Calculations on O3-ScNaO2 with DFT (PBEsol) yield a cell volume (hexagonal axes, 12 atoms) of 139.5 Å³.
Calculations on NbAlMg2O6 in R3, No. 146 with DFT (PBE) yield a cell volume (hexagonal axes, Z = 3) of 314.7 Å³.
Calculations on PdTa2 in Fmmm, No. 69 with DFT (PBEsol) yield a cell volume of 197.3 Å³ and a number of atoms in the cell of 12.
Calculations on InSbSe3 in Immm, No. 71 with MACE-MPA-0 (machine-learned potential) yield a cell volume (Z = 4) of 529.7 Å³ and a volume per atom of 26.48 Å³.
Calculations on CoPt5Mn6 in Pmmm, No. 47 with DFT (PBE) yield a cell volume (Z = 1) of 174.8 Å³.
Calculations on BaRaSe2 in R-3m, No. 166 with HISS yield a cell volume (hexagonal axes, 12 atoms) of 455.0 Å³ and a volume per atom of 37.92 Å³.
With DFT (PBEsol), we obtain for Cr4UC4 in I4/m, No. 87 a cell volume of 183.6 Å³ and a number of atoms in the cell of 18.
Calculations on Bi4Ag2Mg2Sr3 in P-3m1, No. 164 with r2SCAN meta-GGA yield a cell volume (11 atoms) of 343.1 Å³ and a volume per atom of 31.19 Å³.
With DFT (PBEsol), we obtain for Zn2Rh3Mo in P4/mmm, No. 123 a cell volume (6 atoms) of 81.22 Å³.
With PET-MAD-S 1.6 (machine-learned potential), we obtain for Zr3ZnN2 in P63/mmc a cell volume (Z = 2) of 176.6 Å³.
Calculations on Ga9InAl2Se3S9 in P31m, No. 157 with PBE+D3(BJ) yield a cell volume of 549.0 Å³ and a number of atoms in the cell of 24.
With HSE06 hybrid DFT, we obtain for SnGaFe in F-43m, No. 216 (remark: not the ground state; doubtful) a cell volume of 205.5 Å³ and a number of formula units Z of 4.
Calculations on MgSnN2 (magnesium tin nitride) in Pna2_1, No. 33 with DFT (PBEsol) yield a cell volume of 222.8 Å³ and a number of formula units Z of 4.
Calculations on CrNbAs2Cl2 in P-6m2 with rev-vdW-DF2 yield a cell volume of 226.6 Å³, a number of formula units Z of 2 and a volume per atom of 18.88 Å³.
Calculations on TiSiO4 in P-421m with rigid-ion Morse (force field) yield a cell volume (Z = 2) of 112.6 Å³.
Calculations on Al3Ga2Sc3N8 in Cm, No. 8 with DFT (PBE) yield a cell volume of 321.5 Å³ and a number of formula units Z of 2.
Calculations on BaNaP in P-62m, No. 189 with PET-OMAD-S (machine-learned potential) yield a cell volume (Z = 3) of 249.1 Å³.
Calculations on Hf2SrBa3Se6S2 in C2, No. 5 with MACE-MPA-0 (machine-learned potential) yield a cell volume of 931.8 Å³, a number of formula units Z of 2 and a volume per atom of 33.28 Å³.
Calculations on SnSi5C3Ge3 in P3m1, No. 156 with DFT (PBEsol) yield a cell volume (12 atoms) of 182.9 Å³.
Calculations on Hg3ZnS4 in P-43m, No. 215 with DFT (PBEsol) yield a cell volume (8 atoms) of 190.3 Å³.
With r2SCAN+SOC, we obtain for AuIrY2C in P4/mmm, No. 123 a cell volume (5 atoms) of 95.99 Å³ and a volume per atom of 19.20 Å³.
Calculations on K4SiCN4 in C2/m with DFT (PBEsol) yield a cell volume (20 atoms) of 391.8 Å³.
With DFT (PBEsol), we obtain for Ti5Na2O11 in C2/m, No. 12 a cell volume of 405.4 Å³ and a number of formula units Z of 2.
Calculations on Hf4UN6 in Cmcm, No. 63 with r2SCAN meta-GGA yield a cell volume of 546.9 Å³ and a number of formula units Z of 4.
Calculations on Cd3ZnTe3S in R3m with Stillinger-Weber (force field) yield a cell volume (hexagonal axes) of 720.7 Å³ and a number of atoms in the cell of 24.
With r2SCAN-L, we obtain for AgCuNb in P6_3/mmc, No. 194 a cell volume of 93.31 Å³ and a number of atoms in the cell of 6.
Calculations on AlIn5P6 in P3m1, No. 156 with r2SCAN meta-GGA yield a cell volume of 298.1 Å³ and a number of atoms in the cell of 12.
With r2SCAN meta-GGA, we obtain for V2YLaO6 in P2_1/m, No. 11 a cell volume (20 atoms) of 233.6 Å³.
With r2SCAN+rVV10, we obtain for Ir2SnSe3 in Pm, No. 6 a cell volume (Z = 1) of 119.3 Å³.
Calculations on CdZnSeTe in R3m with MACE-MPA-0+D3(BJ) (machine-learned potential) yield a cell volume (hexagonal axes) of 344.1 Å³ and a number of formula units Z of 3.
Calculations on anti-NiAs-type niobium nitride with DFT (PBEsol) yield a cell volume (Z = 2) of 42.58 Å³ and a volume per atom of 10.65 Å³.
With r2SCAN meta-GGA, we obtain for AlGa3N2P2 in Cm, No. 8 a cell volume of 244.5 Å³ and a number of formula units Z of 2.